Calculated properties

* monoclinic BaGeO$_{5}$Sn (C2/c): r2SCAN mean Bader basin volume (Ba) 22.9 Å³, mean Bader basin volume (Sn) 10.1 Å³, mean Bader basin volume (Ge) 8.1 Å³, mean Bader basin volume (O) 14.9 Å³
* SrMg6Ge2 (P4/mmm): r2SCAN mean Bader basin volume (Sr) 20.5 Å³, mean Bader basin volume (Mg) 17.1 Å³, mean Bader basin volume (Ge) 42.4 Å³
* monoclinic Pd$_{5}$Pt$_{2}$Zn$_{4}$ (C2/m): r2SCAN mean Bader basin volume (Pd) 15.8 Å³, mean Bader basin volume (Pt) 18.0 Å³, mean Bader basin volume (Zn) 10.9 Å³
* Pd2Pt2Cu3 (C2/m): r2SCAN mean Bader basin volume (Pd) 14.4 Å³, mean Bader basin volume (Pt) 17.2 Å³, mean Bader basin volume (Cu) 10.7 Å³
* C24H28N2 (P-1): r²SCAN+rVV10 mean Bader basin volume (C) 9.4 Å³, mean Bader basin volume (H) 7.0 Å³, mean Bader basin volume (N) 10.1 Å³
* tetragonal Al$_{3}$Ca$_{2}$Pt$_{4}$Si (P-4m2): r2SCAN mean Bader basin volume (Ca) 13.2 Å³, mean Bader basin volume (Pt) 30.1 Å³, mean Bader basin volume (Al) 7.0 Å³, mean Bader basin volume (Si) 13.9 Å³
* orthorhombic B$_{5}$ClEu$_{2}$O$_{9}$ (Pnn2): r2SCAN mean Bader basin volume (Eu) 19.1 Å³, mean Bader basin volume (B) 1.3 Å³, mean Bader basin volume (O) 14.1 Å³, mean Bader basin volume (Cl) 32.3 Å³
* monoclinic C$_{5}$H$_{9}$Cl$_{2}$N$_{3}$ (P2$_{1}$/c): r²SCAN+rVV10 mean Bader basin volume (C) 9.9 Å³, mean Bader basin volume (H) 4.1 Å³, mean Bader basin volume (N) 12.3 Å³, mean Bader basin volume (Cl) 34.3 Å³
* Hf2ZrRh (P4/mmm): r2SCAN mean Bader basin volume (Hf) 18.4 Å³, mean Bader basin volume (Zr) 19.7 Å³, mean Bader basin volume (Rh) 22.5 Å³
* monoclinic BrCs$_{2}$HO (P2$_{1}$/m): r²SCAN+rVV10 mean Bader basin volume (Cs) 38.6 Å³, mean Bader basin volume (O) 20.4 Å³, mean Bader basin volume (H) 4.4 Å³, mean Bader basin volume (Br) 44.9 Å³
* rhombohedral InSeY$_{2}$ (R-3m): r²SCAN+rVV10 mean Bader basin volume (Y) 17.4 Å³, mean Bader basin volume (In) 39.6 Å³, mean Bader basin volume (Se) 30.9 Å³
* orthorhombic AlTiV$_{6}$ (Amm2): r2SCAN mean Bader basin volume (Ti) 11.7 Å³, mean Bader basin volume (V) 14.7 Å³, mean Bader basin volume (Al) 16.3 Å³